DFT results

Calculations on the Sc-Pd-Zn compound Sc$_{3}$Pd$_{2}$Zn$_{3}$ [P-62m, #189] with DFT (r2SCAN) yield a width of the hyperbolic region of 0.00 eV and a mean imaginary part of the interband dielectric function from 800 to 2500 nm of 53. Calculations on the strontium ruthenium oxide Sr$_{3}$RuO$_{6}$ [C2/m, #12] (-1% uniaxial strain parallel to [100]) with hybrid DFT (HSE06) yield a largest local magnetic moment (spin contribution) of 1.448 μB. Calculations on Fr4SeCl2 [Cmmm] with r²SCAN+rVV10 yield a shear modulus of elasticity of 4 GPa and a modulus of elasticity in tension of 9 GPa. With DFT (r2SCAN), we obtain for Ca2CeZrN4 [P2/m] an electron effective mass for density of states calculations of 0.78 m0, an effective density of states at the conduction band edge at 300 K of 1.7e+19 cm⁻³, an energy distance from the lowest conduction band to the next of 0.00 eV, an effective mass (holes) of 0.69 m0, a m*$_{DOS}$,h of 0.75 m0 and a VB effective density of states at 300 K of 1.6e+19 cm⁻³. Calculations on the cesium barium tantalum oxide CsBaTaO$_{4}$ [P4/nmm, #129] with hybrid DFT (HSE06) yield a calculated direct band gap of 3.79 eV. Calculations on Hf$_{2}$CN [P4/mmm, #123] with DFT (r2SCAN) yield a reflection dip wavelength λ$_{dip}$ of 470 nm and a R at the reflectance dip of 19 %. With r²SCAN+rVV10, we obtain for the Ba-Pd-Ga compound Ba$_{2}$PdGa [R3m, #160] a Pd-site V$_{zz}$ of 9.85 ×10²¹ V/m², a Pd-site field-gradient asymmetry parameter of 0.00, a Pd quadrupolar coupling magnitude of 157 MHz, a max. NQR freq. (Pd) of 47.2 MHz, a Ga-site V$_{zz}$ of 5.05 ×10²¹ V/m² and a Ga-site field-gradient asymmetry parameter of 0.00. Calculations on a Mg-site vacancy in ordered Mg$_{0.5}$Cd$_{0.5}$Se [P3m1, #156] with r²SCAN+rVV10 with HSE06 band edges yield a number of unpaired electrons (q = +2) of 0.00, a number of unpaired electrons (q = -1) of 1 and a number of unpaired electrons (q = -2) of 0.00. Calculations on the lanthanum rhodium germanide La$_{2}$RhGe$_{3}$ [Fmmm, #69] with DFT (r2SCAN) yield a per-atom electron population of the occupied La(5d) states of 2.0, a La 5d-band center vs. E$_{F}$ (occupied states) of -2.43 eV, a per-atom electron population of the occupied La(4f) states of 0.2, a La 4f-band center vs. E$_{F}$ (occupied states) of -1.65 eV, a per-atom electron population of the occupied Rh(4d) states of 8.4 and a Rh 4d-band center vs. E$_{F}$ (occupied states) of -2.34 eV. With vdW-DF3-opt1, we obtain for Ga substituting for Pt (site 2 of 3) in Sr2Pt4NiGe3 [P-4m2] (25% Ga) an electronic density of states near the Fermi level (within about 0.4 eV) of 0.670 states/eV per atom. With DFT (r2SCAN), we obtain for the Mg-Ag-Ga compound Mg$_{2}$Ag$_{5}$Ga [Pbam, #55] an Ag 4d partial density of states at the Fermi level per eV per Ag atom of 0.040, a Ga 4s partial density of states at the Fermi level per eV per Ga atom of 0.10 and a Ga 4p partial density of states at the Fermi level per eV per Ga atom of 0.54. Calculations on LaSc3Cu8 [P3m1] with DFT (r2SCAN) yield a width of the hyperbolic region of 0.00 eV and a mean imaginary part of the interband dielectric function from 800 to 2500 nm of 44. Calculations on YSbF8 [P21/m] with DFT (r2SCAN) yield a F a-axis RMS displacement at 298 K of 0.124 Å, a root-mean-square displacement of fluorine atoms along b at 298 K of 0.132 Å and an rms vibrational amplitude of fluorine in the c direction at 298 K of 0.124 Å. Calculations on CeH2CP2O6 [C2/m, no. 12] with r²SCAN+U yield a C a-axis RMS displacement at 298 K of 0.113 Å, a root-mean-square displacement of carbon atoms along b at 298 K of 0.077 Å, an rms vibrational amplitude of carbon in the c direction at 298 K of 0.090 Å, a P a-axis RMS displacement at 298 K of 0.091 Å, a root-mean-square displacement of phosphorus atoms along b at 298 K of 0.072 Å and an rms vibrational amplitude of phosphorus in the c direction at 298 K of 0.080 Å. Calculations on the calcium indium oxide Ca$_{2}$In$_{2}$O$_{5}$ [Ima2, #46] with DFT (r2SCAN) yield a largest electro-optic tensor element r$_{ij}$ of 2.51 pm/V, a (n³r)_max of 19.4 pm/V and a highest n³r normalized by the relative permittivity in the field direction of 1.42 pm/V. With r²SCAN and HSE06, we obtain for β-Cu$_{2}$P$_{2}$O$_{7}$ an electronic part of the relative permittivity (ε$_{el}$) of 3.10, a phonon contribution to the static permittivity of 5.00, a refractive index n of 1.76, an optical anisotropy Δn of 0.153, an optical reflectivity at photon energies below E$_{g}$ of 0.076 and an electronic polarizability volume of 11.9 Å³ per formula unit.